Computed values

Formula, Symmetry, Theory, Remark, Result
a-Mo65Ni35, -, DFT-r2SCAN, a learned potential made the glass, DOS(E_F) 0.88 per eV per atom; band-structure Sommerfeld coefficient γ_band 2.5 ×10⁻⁴ k_B/K per atom
Sc4Mg5Zr4, No. 87, DFT-r2SCAN, -, energy above the convex hull 67 meV/atom; cohesive energy (E_coh) 3.63 eV atom⁻¹; Fermi-level density of states 0.86 per eV per atom; bare electronic specific heat coefficient γ 26.3 mJ/(mol K²); mass density 3.62 g cm⁻³
Ti2HfMoC4, No. 12, PBEsol+DMFT, -, electronic specific heat coefficient 6.760 mJ/(mol K²)
Pr2Rh3Ge, No. 166, DFT-r2SCAN, -, energy above the convex hull 9 meV/atom; Fermi-level density of states 0.52 per eV per atom; bare electronic specific heat coefficient γ 7.32 mJ/(mol K²); mass density 9.78 g cm⁻³